{"formula": "BaCoOS", "sg": "Cmcm", "xc": "r²SCAN", "energy above hull (E_hull) [meV/atom]": 15, "cohesion energy [eV atom⁻¹]": 4.95, "mass density [g/cm³]": 5.29}
{"formula": "Ca2ErPaSb4", "sg": "P2/m", "xc": "r²SCAN+rVV10", "remark": "4f levels left out", "energy above hull (E_hull) [meV/atom]": 7, "mass density [g/cm³]": 6.55, "ΔHf (incl. SOC) [eV atom⁻¹]": -1.094}
{"formula": "Cu2MgO8V2", "sg": "P21/c", "xc": "r²SCAN+U", "energy above hull (E_hull) [meV/atom]": 0.0, "mass density [g/cm³]": 4.11}
{"formula": "AgSrY", "sg": "I4mm", "xc": "r²SCAN", "energy above hull (E_hull) [meV/atom]": 101, "cohesion energy [eV atom⁻¹]": 3.04, "mass density [g/cm³]": 4.92}